| Crystal | Space group | Functional | Result |
|---|---|---|---|
| scandium niobium carbide Sc2Nb2C3 | No. 166 | DFT-r2SCAN | G 97 GPa; Young's modulus (Y) 242 GPa |
| zirconium titanium oxide ZrTi2O6 | No. 62 | DFT-r2SCAN | G 102 GPa; Young's modulus (Y) 268 GPa |
| thallium bromide TlBr2 | No. 52 | r2SCAN+rVV10 | G 5.6 GPa; Young's modulus (Y) 15.1 GPa; Poisson coefficient 0.34; volumetric mass density 5.73 g/cm3; bulk modulus −V(∂P/∂V) 15.8 GPa; universal anisotropy index (5G_V/GR + KV/KR − 6) 0.43 |
| Cl6Fe4O10PbSr6 | No. 115 | r2SCAN+U | G 19 GPa; Young's modulus (Y) 50 GPa |
| scandium nickel boride Sc2Ni3B6 | No. 65 | DFT-r2SCAN | G 149 GPa; Young's modulus (Y) 363 GPa; Poisson coefficient 0.22; volumetric mass density 5.21 g/cm3; bulk modulus −V(∂P/∂V) 213 GPa; universal anisotropy index (5G_V/GR + KV/KR − 6) 0.06 |
| cubic FeO3Sr | - | r2SCAN+U | G 102 GPa; Young's modulus (Y) 255 GPa |
| nickel vanadium fluoride NiV2F12 | No. 2 | r2SCAN+U+rVV10 | G 20.1 GPa; Young's modulus (Y) 48.4 GPa; Poisson coefficient 0.20; volumetric mass density 3.63 g/cm3; bulk modulus −V(∂P/∂V) 25.9 GPa; universal anisotropy index (5G_V/GR + KV/KR − 6) 0.54 |
| sodium iridium oxide Na2Ir2O7 | No. 74 | DFT-r2SCAN | G 70 GPa; Young's modulus (Y) 176 GPa |
| CuGa2Ir2ZnZr3 | No. 38 | DFT-r2SCAN | G 48.3 GPa; Young's modulus (Y) 131 GPa; Poisson coefficient 0.36; volumetric mass density 10.2 g/cm3; bulk modulus −V(∂P/∂V) 151 GPa; universal anisotropy index (5G_V/GR + KV/KR − 6) 9.4 |
| intermetallic HfNiPdAl | No. 164 | DFT-r2SCAN | G 62.7 GPa; Young's modulus (Y) 167 GPa; Poisson coefficient 0.33; volumetric mass density 9.90 g/cm3; bulk modulus −V(∂P/∂V) 166 GPa; universal anisotropy index (5G_V/GR + KV/KR − 6) 0.23 |
| C8H24Cl2CuN4O8 | P-1 | r2SCAN+rVV10 | G 6.9 GPa; Young's modulus (Y) 17.9 GPa; Poisson coefficient 0.31; volumetric mass density 1.84 g/cm3; bulk modulus −V(∂P/∂V) 14.4 GPa; universal anisotropy index (5G_V/GR + KV/KR − 6) 1.4 |
| Hf3Ge | P42/n | DFT-r2SCAN | G 68.8 GPa; Young's modulus (Y) 175 GPa; Poisson coefficient 0.28; volumetric mass density 12.5 g/cm3; bulk modulus −V(∂P/∂V) 130 GPa; universal anisotropy index (5G_V/GR + KV/KR − 6) 0.11 |